First-principles data

- Au6MgAl (Fm-3m, No. 225): HISS+SOC unit cell volume (32 atoms) 539.2 Å³, volume per atom 16.85 Å³
- FePdPt2 (P4/mmm, No. 123): PET-OMat-S (machine-learned potential) volume of the unit cell 59.20 Å³, number of formula units Z 1
- Pb3SnHg2Te6 (Cmmm, No. 65): DFT-r2SCAN volume of the unit cell (Z = 2) 774.6 Å³
- Sr3PdSn3Bi2 (P-62m): r²SCAN+rVV10 unit cell volume (9 atoms) 267.4 Å³
- Ir3Co (R-3m, No. 166): MACE-MPA-0 (machine-learned potential) unit cell volume (hexagonal axes, 12 atoms) 165.4 Å³, volume per atom 13.79 Å³
- Zn3Bi2 (Pn-3m, No. 224): DFT (LDA) volume of the conventional unit cell (Z = 2) 260.9 Å³
- NaYbTeBr (P4/mmm, No. 123): r²SCAN+rVV10 volume of the conventional unit cell (4 atoms) 115.6 Å³
- SrCu3Sn4O12 (Im-3): r²SCAN+U unit cell volume (Z = 2) 456.0 Å³
- CuAl6(PO4)4(OH)8·4H2O (P-1): r²SCAN+U unit cell volume (55 atoms) 458.1 Å³
- Ba2HgO2Cl2 (C2/m, No. 12): r²SCAN-L cell volume (14 atoms) 346.4 Å³
- W2MoN3 (Cm): DFT-PBE volume of the unit cell (12 atoms) 123.6 Å³
- CrHfTaO6 (P312, No. 149): DFT-PBE volume of the unit cell 103.6 Å³, number of atoms in the cell 9, volume per atom 11.51 Å³
- TiPSe (Immm, No. 71): DFT-PBEsol unit cell volume (Z = 4) 192.9 Å³, volume per atom 16.07 Å³
- TiN (Pm-3m): DFT-PBEsol unit-cell volume (Z = 3) 68.27 Å³
- C14 TiZn2 (P63/mmc): DFT-PBEsol cell volume V (12 atoms) 172.4 Å³
- TiHfCN (P4mm, No. 99): DFT-PBEsol conventional cell volume 86.68 Å³, number of atoms in the cell 8, volume per atom 10.84 Å³